Computed values

ScAu<sub>2</sub> (I4/mmm) by r²SCAN => cell volume V 110.0 Å³, number of atoms in the cell 6
CsRh<sub>2</sub>Te<sub>2</sub> (I4/mmm) by PBE => cell volume V (10 atoms) 283.4 Å³